When Pt1 Si2 Ti1 (space group Pmn2_1, no. 31) is calculated with r2SCAN, the unit-cell volume (8 atoms) is 114.9 Å³.
We ran HSE06+D3 on Bi2Se2S (space group R-3m) and found that its cell volume V (hexagonal axes, Z = 3) is 394.6 Å³.
When Fe3Pt (space group Pmmn) is calculated with PET-OMat-S (machine-learned potential), the unit cell volume (Z = 2) is 92.42 Å³ and the volume per atom is 11.55 Å³.
We ran r2SCAN on B7 Sc2 W5 (space group Cmcm, no. 63) and found that its unit cell volume (56 atoms) is 600.3 Å³.